formula, space group, case, theory, result
rhombohedral Pd2RbO3, R-3m, at T = 600 K, r²SCAN, lattice thermal conductivity (a) 4.3 W/(m K); lattice thermal conductivity (b) 4.3 W/(m K); lattice thermal conductivity (c) 1.1 W/(m K)
rhombohedral SrGe2P2, R-3m, at T = 300 K, r2SCAN+rVV10, lattice thermal conductivity 6.0 W/(m K); isotopically pure lattice thermal conductivity 6.3 W/(m K); lattice thermal conductivity in 100 nm grains 4.5 W/(m K); lattice thermal diffusivity 3.4 mm²/s; isochoric heat capacity 1.77 MJ/(m³ K); heat capacity weighted anharmonic linewidth percent of frequency 1.4